DFT results

Task: estimate the OFR2 result for Zr2Sn [P63/mmc].
Answer: unit cell volume (6 atoms) 129.9 Å³ and volume per atom 21.65 Å³